Calculated properties

Task: estimate the PBE result for BaTiO2 (space group R3m) (remark: another spin order may be lower).
Answer: net magnetic moment 1.05 μB per formula unit

Q: What does r2SCAN give for PtZn3 (space group Cm)?
A: The net moment is 0.00 μB/formula unit.